First-principles data

- amorphous Si61Al39 oxynitride with 42% N: r2SCAN+rVV10 (remark: a learned potential made the glass) minimum thermal conductivity at 300 K (Cahill-Pohl model) 1.4 W m-1 K-1, high-temperature k_min from the Cahill model 1.9 W m-1 K-1, longitudinal sound speed cL 8.33 km/s, transverse speed of sound 4.74 km/s
- amorphous Te-As-Ge (30 at.% As and 24 at.% Ge, balance Te): r2SCAN+rVV10 (remark: a learned potential made the glass; its conductivities tend to be high) minimum thermal conductivity at 300 K (Cahill-Pohl model) 0.27 W m-1 K-1, high-temperature k_min from the Cahill model 0.27 W m-1 K-1, longitudinal sound speed cL 2.35 km/s, transverse speed of sound 1.28 km/s
- amorphous yttrium silicon zirconium oxide (Y0.5Si0.29Zr0.21O1.75): r2SCAN+rVV10 (remark: a learned potential made the glass) minimum thermal conductivity at 300 K (Cahill-Pohl model) 1.0 W m-1 K-1, high-temperature k_min from the Cahill model 1.2 W m-1 K-1, longitudinal sound speed cL 5.72 km/s, transverse speed of sound 3.02 km/s
- amorphous zirconium tantalum titanium oxide (Zr0.54Ta0.24Ti0.22O2.12): r2SCAN+rVV10 (remark: a learned potential made the glass) minimum thermal conductivity at 300 K (Cahill-Pohl model) 1.0 W m-1 K-1, high-temperature k_min from the Cahill model 1.1 W m-1 K-1, longitudinal sound speed cL 5.29 km/s, transverse speed of sound 2.83 km/s
- amorphous hafnium tungsten barium oxide (Hf0.5W0.27Ba0.23O2.04): r2SCAN+rVV10 (remark: a learned potential made the glass) minimum thermal conductivity at 300 K (Cahill-Pohl model) 0.62 W m-1 K-1, high-temperature k_min from the Cahill model 0.65 W m-1 K-1, longitudinal sound speed cL 3.53 km/s, transverse speed of sound 1.81 km/s
- amorphous GeO2: r2SCAN+rVV10 (remark: a learned potential made the glass) minimum thermal conductivity at 300 K (Cahill-Pohl model) 0.69 W m-1 K-1, high-temperature k_min from the Cahill model 0.73 W m-1 K-1, longitudinal sound speed cL 3.73 km/s, transverse speed of sound 2.23 km/s
- amorphous aluminum hafnium oxide (Al0.61Hf0.39O1.695): r2SCAN+rVV10 (remark: a learned potential made the glass) minimum thermal conductivity at 300 K (Cahill-Pohl model) 1.1 W m-1 K-1, high-temperature k_min from the Cahill model 1.3 W m-1 K-1, longitudinal sound speed cL 5.92 km/s, transverse speed of sound 3.15 km/s
- amorphous As34Ge15Se51: r2SCAN+rVV10 (remark: a learned potential made the glass; its conductivities tend to be high) minimum thermal conductivity at 300 K (Cahill-Pohl model) 0.28 W m-1 K-1, high-temperature k_min from the Cahill model 0.29 W m-1 K-1, longitudinal sound speed cL 2.32 km/s, transverse speed of sound 1.27 km/s
- amorphous Se-Te-As (37 at.% Te and 24 at.% As, balance Se): r2SCAN+rVV10 (remark: a learned potential made the glass; its conductivities tend to be high) minimum thermal conductivity at 300 K (Cahill-Pohl model) 0.24 W m-1 K-1, high-temperature k_min from the Cahill model 0.24 W m-1 K-1, longitudinal sound speed cL 2.10 km/s, transverse speed of sound 1.12 km/s
- amorphous Zr55Ti45 oxide: r2SCAN+rVV10 (remark: a learned potential made the glass) minimum thermal conductivity at 300 K (Cahill-Pohl model) 1.1 W m-1 K-1, high-temperature k_min from the Cahill model 1.3 W m-1 K-1, longitudinal sound speed cL 6.05 km/s, transverse speed of sound 3.16 km/s
- amorphous Sn-Si-Zn-O (cation ratio Sn:Si:Zn = 79:13:8): r2SCAN+rVV10 (remark: a learned potential made the glass) minimum thermal conductivity at 300 K (Cahill-Pohl model) 0.93 W m-1 K-1, high-temperature k_min from the Cahill model 1.0 W m-1 K-1, longitudinal sound speed cL 5.03 km/s, transverse speed of sound 2.61 km/s
- amorphous Si37.5O37.5N25: r2SCAN+rVV10 (remark: a learned potential made the glass) minimum thermal conductivity at 300 K (Cahill-Pohl model) 1.4 W m-1 K-1, high-temperature k_min from the Cahill model 1.8 W m-1 K-1, longitudinal sound speed cL 8.04 km/s, transverse speed of sound 4.76 km/s
- amorphous Hf-Ta-O (cation ratio Hf:Ta = 82:18): r2SCAN+rVV10 (remark: a learned potential made the glass) minimum thermal conductivity at 300 K (Cahill-Pohl model) 0.88 W m-1 K-1, high-temperature k_min from the Cahill model 0.97 W m-1 K-1, longitudinal sound speed cL 4.57 km/s, transverse speed of sound 2.38 km/s
- amorphous S-As-Ge (32 at.% As and 18 at.% Ge, balance S): r2SCAN+rVV10 (remark: a learned potential made the glass; its conductivities tend to be high) minimum thermal conductivity at 300 K (Cahill-Pohl model) 0.36 W m-1 K-1, high-temperature k_min from the Cahill model 0.36 W m-1 K-1, longitudinal sound speed cL 2.73 km/s, transverse speed of sound 1.54 km/s
- amorphous silicon magnesium oxide (Si0.75Mg0.25O1.75): r2SCAN+rVV10 (remark: a learned potential made the glass) minimum thermal conductivity at 300 K (Cahill-Pohl model) 1.1 W m-1 K-1, high-temperature k_min from the Cahill model 1.3 W m-1 K-1, longitudinal sound speed cL 6.15 km/s, transverse speed of sound 3.59 km/s
- amorphous Te-Sb-Ge-In (24 at.% Sb, 23 at.% Ge and 15 at.% In, balance Te): r2SCAN+rVV10 (remark: a learned potential made the glass; its conductivities tend to be high) minimum thermal conductivity at 300 K (Cahill-Pohl model) 0.31 W m-1 K-1, high-temperature k_min from the Cahill model 0.31 W m-1 K-1, longitudinal sound speed cL 2.70 km/s, transverse speed of sound 1.47 km/s
- amorphous aluminum barium silicon boron oxide (Al0.54Ba0.25Si0.16B0.05O1.455): r2SCAN+rVV10 (remark: a learned potential made the glass) minimum thermal conductivity at 300 K (Cahill-Pohl model) 0.90 W m-1 K-1, high-temperature k_min from the Cahill model 1.0 W m-1 K-1, longitudinal sound speed cL 5.22 km/s, transverse speed of sound 2.79 km/s
- amorphous SiB2.722C0.333N1.5 (2.467 g/cm3): r2SCAN+rVV10 (remark: a learned potential made the glass) minimum thermal conductivity at 300 K (Cahill-Pohl model) 1.7 W m-1 K-1, high-temperature k_min from the Cahill model 2.7 W m-1 K-1, longitudinal sound speed cL 10.3 km/s, transverse speed of sound 6.04 km/s
- amorphous hafnium scandium oxide (Hf0.65Sc0.35O1.825): r2SCAN+rVV10 (remark: a learned potential made the glass) minimum thermal conductivity at 300 K (Cahill-Pohl model) 0.94 W m-1 K-1, high-temperature k_min from the Cahill model 1.1 W m-1 K-1, longitudinal sound speed cL 5.03 km/s, transverse speed of sound 2.55 km/s
- amorphous C53H47 at 1.947 g/cm³: r2SCAN+rVV10 (remark: a learned potential made the glass; the glass is under strong stress) minimum thermal conductivity at 300 K (Cahill-Pohl model) 2.0 W m-1 K-1, high-temperature k_min from the Cahill model 3.7 W m-1 K-1, longitudinal sound speed cL 10.5 km/s, transverse speed of sound 5.56 km/s
- amorphous Se-Ge-As (21 at.% Ge and 9 at.% As, balance Se): r2SCAN+rVV10 (remark: a learned potential made the glass; its conductivities tend to be high) minimum thermal conductivity at 300 K (Cahill-Pohl model) 0.24 W m-1 K-1, high-temperature k_min from the Cahill model 0.24 W m-1 K-1, longitudinal sound speed cL 2.07 km/s, transverse speed of sound 1.11 km/s
- amorphous Si-P-O (cation ratio Si:P = 85:15): r2SCAN+rVV10 (remark: a learned potential made the glass; the cells have voids) minimum thermal conductivity at 300 K (Cahill-Pohl model) 1.0 W m-1 K-1, high-temperature k_min from the Cahill model 1.2 W m-1 K-1, longitudinal sound speed cL 5.62 km/s, transverse speed of sound 3.44 km/s
- amorphous Te-Se-Ge-Sn (35 at.% Se, 21 at.% Ge and 6 at.% Sn, balance Te): r2SCAN+rVV10 (remark: a learned potential made the glass; its conductivities tend to be high) minimum thermal conductivity at 300 K (Cahill-Pohl model) 0.24 W m-1 K-1, high-temperature k_min from the Cahill model 0.25 W m-1 K-1, longitudinal sound speed cL 2.19 km/s, transverse speed of sound 1.18 km/s
- amorphous Hf65Ti35 oxide: r2SCAN+rVV10 (remark: a learned potential made the glass) minimum thermal conductivity at 300 K (Cahill-Pohl model) 1.0 W m-1 K-1, high-temperature k_min from the Cahill model 1.1 W m-1 K-1, longitudinal sound speed cL 5.07 km/s, transverse speed of sound 2.70 km/s
- amorphous Nb35La34Zr31 oxide: r2SCAN+rVV10 (remark: a learned potential made the glass) minimum thermal conductivity at 300 K (Cahill-Pohl model) 0.86 W m-1 K-1, high-temperature k_min from the Cahill model 0.95 W m-1 K-1, longitudinal sound speed cL 4.93 km/s, transverse speed of sound 2.49 km/s
- amorphous Zr70Pb30 oxide: r2SCAN+rVV10 (remark: a learned potential made the glass) minimum thermal conductivity at 300 K (Cahill-Pohl model) 0.76 W m-1 K-1, high-temperature k_min from the Cahill model 0.82 W m-1 K-1, longitudinal sound speed cL 4.28 km/s, transverse speed of sound 2.27 km/s
- amorphous zinc gallium indium zirconium oxide (Zn0.3Ga0.29In0.22Zr0.19O1.445): r2SCAN+rVV10 (remark: a learned potential made the glass) minimum thermal conductivity at 300 K (Cahill-Pohl model) 0.95 W m-1 K-1, high-temperature k_min from the Cahill model 1.1 W m-1 K-1, longitudinal sound speed cL 5.22 km/s, transverse speed of sound 2.63 km/s
- amorphous Si27.1Al10O50.3N12.6: r2SCAN+rVV10 (remark: a learned potential made the glass) minimum thermal conductivity at 300 K (Cahill-Pohl model) 1.3 W m-1 K-1, high-temperature k_min from the Cahill model 1.6 W m-1 K-1, longitudinal sound speed cL 7.34 km/s, transverse speed of sound 4.26 km/s
- amorphous aluminum phosphorus silicon lanthanum oxide (Al0.56P0.24Si0.13La0.07O1.805): r2SCAN+rVV10 (remark: a learned potential made the glass) minimum thermal conductivity at 300 K (Cahill-Pohl model) 1.1 W m-1 K-1, high-temperature k_min from the Cahill model 1.3 W m-1 K-1, longitudinal sound speed cL 6.17 km/s, transverse speed of sound 3.41 km/s
- amorphous Al65Pb25Si10 oxide: r2SCAN+rVV10 (remark: a learned potential made the glass) minimum thermal conductivity at 300 K (Cahill-Pohl model) 0.86 W m-1 K-1, high-temperature k_min from the Cahill model 0.95 W m-1 K-1, longitudinal sound speed cL 4.71 km/s, transverse speed of sound 2.55 km/s
- amorphous Si22.3O55.6Li22.1: r2SCAN+rVV10 (remark: a learned potential made the glass) minimum thermal conductivity at 300 K (Cahill-Pohl model) 1.2 W m-1 K-1, high-temperature k_min from the Cahill model 1.4 W m-1 K-1, longitudinal sound speed cL 5.99 km/s, transverse speed of sound 3.44 km/s
- an amorphous solid of 7.1% H, 92.9% Si by atoms, at 2.4 g/cm³: r2SCAN+rVV10 (remark: a learned potential made the glass) minimum thermal conductivity at 300 K (Cahill-Pohl model) 1.1 W m-1 K-1, high-temperature k_min from the Cahill model 1.3 W m-1 K-1, longitudinal sound speed cL 7.67 km/s, transverse speed of sound 4.33 km/s